Computed values

Q: What does r²SCAN+DMFT at 600 K with a fixed double counting, paramagnetic give for CoFe6Ge (space group R-3m, No. 166) (double counting: fixed, bands: r2scan, kelvin: 600)?
A: The DMFT spectral gap in the paramagnetic state is 0.0 eV, the largest long-time local moment (z component, paramagnetic DMFT) is 2.30 μ_B and the largest unscreened (instantaneous) local moment along one axis within DMFT is 2.60 μ_B.